Computed values

Compound, Space group, System, Method, Remark, Result
FrTaTeO6, P312, -, DFT-r2SCAN, -, electron effective mass m* 0.70 m0
Ba0.5Pb0.5TiO3/KSbO3 on SrTiO3(001), -, -, a dielectric-dependent hybrid+SOC, -, valence band offset (Ba₀.₅Pb₀.₅TiO₃ relative to KSbO₃) 1.523 eV; calculated energy gap of Ba₀.₅Pb₀.₅TiO₃ 2.465 eV; calculated energy gap of KSbO₃ 1.436 eV
SrMo2O5(SeO3)2, P-1, -, r²SCAN+rVV10, -, r.m.s. amplitude of vibration of strontium parallel to the a axis at 298 K 0.120 Å; root mean square displacement (RMSD) of Sr along the crystallographic b axis at 298 K 0.082 Å; rms displacement of Sr along c at 298 K 0.088 Å; r.m.s. amplitude of vibration of molybdenum parallel to the a axis at 298 K 0.088 Å; root mean square displacement (RMSD) of Mo along the crystallographic b axis at 298 K 0.072 Å; rms displacement of Mo along c at 298 K 0.087 Å
TiVMoZn, P4mm, -, DFT-r2SCAN, -, mean Bader atomic volume of titanium 10.8 Å^3; mean Bader atomic volume of vanadium 11.8 Å^3; mean Bader atomic volume of molybdenum 19.5 Å^3; mean Bader atomic volume of zinc 17.2 Å^3
Zr5Pd9P7, Amm2, "(102) surface, ending in Pd2P4 over 2 Zr", DFT-r2SCAN, -, work function φ 4.44 eV
(001)-oriented Mg₂PdGa₂ surface, C2/m, terminated by MgGa over MgPd, DFT-r2SCAN, -, out-of-plane displacement of outer magnesium atoms (positive away from the slab centre) -0.14 Å; out-of-plane displacement of outer gallium atoms (positive away from the slab centre) -0.07 Å
Ba₂Ag₅In₃, Ibam, -, DFT-r2SCAN, -, average volume per atom 26.4 Å³/atom
Pd₆AgGe, P4/mmm, -, DFT-r2SCAN, -, interband contribution to ε2 at 3 eV 12; interband contribution to ε2 at 5 eV 6.2
Sc₅Ni₄Ir, P4/mmm, -, DFT-r2SCAN, -, plasma energy 5.26 eV; Fermi velocity vF (rms) 5.41 ×10⁵ m/s; ρλ 10.1 ×10⁻¹⁶ Ω m²; smallest principal plasma frequency 5.18 eV; maximum plasma frequency 5.30 eV; ρλ along the most favorable axis 9.68 ×10⁻¹⁶ Ω m²
NbN, Fm-3m, dilute B solute on N's site, DFT-r2SCAN, with a chemical potential of -1.78 eV for the replaced atom, solution energy relative to the elemental solute -1.04 eV
Sc₂SiSb, Cmcm, -, DFT-r2SCAN, -, antimony 5p occupation number per atom 3.9; band center ε_5p − EF of occupied Sb states -2.65 eV
Ba₄Ag₂N, -, "(010) surface slab, about 12 Å thick (on the ordered crystal's own axes)", DFT-PBEsol, -, work function φ 2.13 eV